DFT results

Bi1 F12 Mg3 Rb2 (R-3m) / r2SCAN shifted to the HSE06 gap / long-wavelength refractive index 1.49 / clamped-ion dielectric permittivity ε(∞) 2.21 / RI at 589 nm 1.53 / long-wavelength birefringence 0.013
wurtzite CdO, (10-10)-plane biaxial strain: +1.5% / LDA / lowest Γ-point phonon frequency excluding acoustic modes (imaginary reported as negative) 48.54 cm-1
Ag(100)/hexagonal CdSe(10-10) interface, fit 4 / r2SCAN+rVV10 / shortest interatomic distance across the interface 2.61 Å / interface dipole barrier -0.568 eV
C8H12BiCu2I5N4 (P-1) / r2SCAN+rVV10 / Vzz(Bi) 5.42 ×10²¹ V/m² / Bi quadrupolar asymmetry parameter ηQ 0.47 / Bi quadrupolar coupling constant CQ (absolute value) 55.4 MHz / highest nuclear quadrupole resonance frequency of bismuth 9.06 MHz
Mg3Cu3In (R-3m) / PBEsol / lowest Γ-point phonon frequency excluding acoustic modes (imaginary reported as negative) 27.93 cm-1 / ρph(300 K) in the ab plane 7.004 uOhm cm / c-axis electron-phonon resistivity at 300 K 10.87 uOhm cm / total EPC strength λ 0.375 / electronic mean free path ℓ at 300 K 12.57 nm
chiolite (Na5Al3F14) / r2SCAN+D4 / formation energy per atom -3.54 eV/atom [experimental value: formation enthalpy = -7581.4 kJ/mol (chiolite, single crystal, 298.15 K, solid-electrolyte emf)]
Ga12 Mn1 (Im-3) / r2SCAN (remark: doubtful) / Voigt–Reuss–Hill shear modulus 20.95 GPa / E_VRH 55.95 GPa / elastic stiffness constant C11 84.90 GPa / elastic stiffness constant C12 42.48 GPa / elastic stiffness constant C44 20.78 GPa / VRH Poisson's ratio 0.335
F9 Ni1 Tl3 Zn2 (P-3m1) / r2SCAN+U / per-atom electron population of the occupied Ni(3d) states 8.1 / VBM-referenced center of mass of the occupied Ni 3d partial DOS -2.56 eV / per-atom electron population of the occupied F(2p) states 5.7 / VBM-referenced center of mass of the occupied F 2p partial DOS -3.32 eV
double perovskite Ba2MgMoO6, Mg-on-Mo antisite defect / HSE06 (remark: further charges may be stable) / ε(3-/4-) − Ev 2.02 eV / Ec − ε(3-/4-) 1.44 eV
Au1 Ni4 Yb1 (F-43m) / r2SCAN / real part of the dielectric function at 633 nm -10 / optical dielectric constant (imaginary part, 633 nm) 23
Nd1 Ni2 Si2 (I4/mmm) / r2SCAN / per-atom electron population of the occupied Nd(5d) states 2.4 / normalized first moment of the occupied Nd 5d projected density of states about EF -2.76 eV / per-atom electron population of the occupied Ni(3d) states 8.9 / normalized first moment of the occupied Ni 3d projected density of states about EF -2.21 eV / per-atom electron population of the occupied Si(3p) states 3.0 / normalized first moment of the occupied Si 3p projected density of states about EF -3.36 eV
Ca2 Cr1 Mg1 N4 (Pmn21) / r2SCAN / Vzz(Ca) -3.39 ×10²¹ V/m² / Ca quadrupolar asymmetry parameter ηQ 0.21 / Ca quadrupolar coupling constant CQ (absolute value) 3.34 MHz / highest nuclear quadrupole resonance frequency of calcium 0.713 MHz / Vzz(Mg) 0.62 ×10²¹ V/m² / Mg quadrupolar asymmetry parameter ηQ 0.32